According to r²SCAN+rVV10, AlB5P6O24 (P-4) has a unit-cell volume of 484.9 Å³ and a number of formula units Z of 1.
According to PET-MAD-S 1.6+D3(BJ) (machine-learned potential), orthorhombic In3Al2P5 (Imm2) has a unit-cell volume of 462.9 Å³ and a number of formula units Z of 2.
According to DFT-PBEsol, NbMoSi4 (Cmmm) has a unit-cell volume (Z = 2) of 166.3 Å³.
At the r²SCAN+rVV10 level, CuHg2InS4 (Pmn21) shows a unit-cell volume of 371.4 Å³ and a number of atoms in the cell of 16.
At the DFT-r2SCAN level, tetragonal TiCoPd2 (P4/mmm) shows a unit-cell volume of 110.1 Å³ and a number of atoms in the cell of 8.
According to DFT-PBEsol, trigonal CdSb2O6 (P-31m) has a unit-cell volume of 116.3 Å³ and a number of formula units Z of 1.
At the r²SCAN+U+rVV10 level, tetragonal Cs3NiCl5 (I4/mcm) shows a unit-cell volume of 1197 Å³ and a number of formula units Z of 4.
According to DFT-r2SCAN, rhombohedral TaVC2 (R-3m) has a unit-cell volume (hexagonal axes) of 121.7 Å³, a number of atoms in the cell of 12 and a volume per atom of 10.14 Å³.